Calculated properties

Calculations on sodium yttrium oxide in R3m, #160 with PET-OMAD-S (machine-learned potential) yield a unit cell volume (hexagonal axes, 12 atoms) of 170.0 Å³. With r²SCAN, we obtain for tantalum manganese ruthenium silicide (TaMnRuSi) in F$\bar{4}$3m, #216 a unit-cell volume (Z = 4) of 212.2 Å³ and a volume per atom of 13.26 Å³. Calculations on Cu$_2$Bi$_2$HfO$_4$S$_2$ in Fmmm, #69 with r²SCAN yield a unit cell volume (44 atoms) of 634.4 Å³ and a volume per atom of 14.42 Å³. With HSE06, we obtain for L12 TiNi3 in Pm-3m a volume of the unit cell (Z = 1) of 45.33 Å³. With PBEsol, we obtain for Hg$_8$S$_6$SeTe in R3m, #160 a unit cell volume (hexagonal axes) of 1287 Å³, a number of atoms in the cell of 48 and a volume per atom of 26.82 Å³. Calculations on lanthanum yttrium nickel oxide (LaYNi$_2$O$_6$) in R3, #146 with r2SCAN+U yield a unit cell volume (hexagonal axes) of 330.6 Å³, a number of formula units Z of 3 and a volume per atom of 11.02 Å³. Calculations on the Ag-Zn-Ga compound Ag$_3$Zn$_3$Ga$_2$ in C2/m, #12 with PET-OMAD-S (machine-learned potential) (remark: doubtful: it relaxed to a cell whose proportions differ from the given one's by over 8%) yield a conventional cell volume (Z = 2) of 253.0 Å³. With MS1, we obtain for wurtzite AlN in P63mc a volume of the unit cell (4 atoms) of 41.80 Å³. With r2SCAN+rVV10, we obtain for Hg2Zn3Te5 in P-6m2 a cell volume (10 atoms) of 310.4 Å³. Calculations on the Li-Sc-Ru compound Li$_9$Sc$_{26}$Ru$_{18}$ in Cm, #8 with MS2 yield a volume of the unit cell (106 atoms) of 1964 Å³ and a volume per atom of 18.53 Å³. Calculations on Sc2ZrNiAu2Al3 in Amm2 with r2SCAN+rVV10 yield a cell volume of 312.6 Å³ and a number of formula units Z of 2. With r²SCAN, we obtain for indium gallium aluminum arsenide (InGa$_2$AlAs$_4$) in P$\bar{4}$2m, #111 a cell volume V of 193.2 Å³ and a number of formula units Z of 1. With MACE-MPA-0 (machine-learned potential), we obtain for strontium calcium copper antimonide (Sr$_3$CaCu$_2$Sb$_2$) in P$\bar{4}$m2, #115 a unit cell volume of 234.7 Å³ and a number of formula units Z of 1. With r²SCAN, we obtain for the Lu-Co-Al compound LuCo$_2$Al in Fm$\bar{3}$m, #225 a unit cell volume of 232.0 Å³ and a number of atoms in the cell of 16. With PBEsol, we obtain for ZrSiC$_2$ in P6$_3$mc, #186 a unit-cell volume of 105.3 Å³ and a number of formula units Z of 2. With r²SCAN, we obtain for the Ni-Hg compound NiHg in Pm$\bar{3}$m, #221 a unit cell volume (Z = 1) of 30.10 Å³ and a volume per atom of 15.05 Å³. Calculations on Ga2AlAs3 in I-4m2 with GFN1-xTB (tight binding) yield a volume of the conventional unit cell (Z = 2) of 278.6 Å³. Calculations on stannic sulfide in Fd$\bar{3}$m, #227 with r2SCAN+rVV10 yield a unit cell volume of 1114 Å³, a number of formula units Z of 16 and a volume per atom of 23.21 Å³. Calculations on Au3Ag2In in P-6m2 with SevenNet-l3i5 (machine-learned potential) yield a cell volume of 113.8 Å³ and a number of formula units Z of 1. With PET-OMAD-S (machine-learned potential), we obtain for the Ru-Ir compound RuIr in P4/mmm, #123 a unit cell volume (Z = 1) of 27.38 Å³. With LDA, we obtain for MgZnO2 in R3m a unit cell volume (hexagonal axes) of 139.6 Å³, a number of formula units Z of 3 and a volume per atom of 11.63 Å³. Calculations on barium iron zinc nitride (Ba$_2$FeZnN) in P4/mmm, #123 with rev-vdW-DF2 (remark: not the ground state; doubtful) yield a volume of the conventional unit cell (5 atoms) of 116.9 Å³. With LDA, we obtain for Sc$_4$CSb$_2$ in I4/mmm, #139 a unit-cell volume (14 atoms) of 274.9 Å³. With PBE, we obtain for indium mercury oxide (InHgO) in Cmme, #67 a conventional cell volume (12 atoms) of 285.3 Å³. Calculations on Al2Cu in Cmcm with r2SCAN+D3(BJ)-ATM yield a unit cell volume (12 atoms) of 168.6 Å³ and a volume per atom of 14.05 Å³. With r²SCAN, we obtain for the Zr-Fe-Ni compound Zr$_2$FeNi in Amm2, #38 a unit-cell volume of 136.2 Å³, a number of atoms in the cell of 8 and a volume per atom of 17.02 Å³. Calculations on UNa2I6 in #148 with r2SCAN+D3(BJ) (remark: doubtful: the run may have ended in a false, metastable or unconverged electronic or spin state) yield a conventional cell volume (hexagonal axes, 27 atoms) of 1079 Å³. Calculations on Ga in Cmcm with PBEsol yield a unit cell volume (4 atoms) of 71.74 Å³. Calculations on RbMn$_2$AsSe in I$\bar{4}$m2, #119 with MACE-MPA-0 (machine-learned potential) (remark: not the ground state) yield a unit cell volume (Z = 2) of 290.5 Å³ and a volume per atom of 29.05 Å³. With SCAN+rVV10, we obtain for the Au-Ga-Sn compound Au$_2$Ga$_2$Sn in P$\bar{3}$m1, #164 a unit cell volume of 100.2 Å³ and a number of atoms in the cell of 5. With r²SCAN, we obtain for Au6CsFrSe4 in #12 a cell volume of 764.6 Å³ and a number of atoms in the cell of 24. Calculations on the Zr-Co-Bi compound ZrCoBi in F$\bar{4}$3m, #216 with PBEsol yield a volume of the unit cell of 231.5 Å³ and a number of atoms in the cell of 12.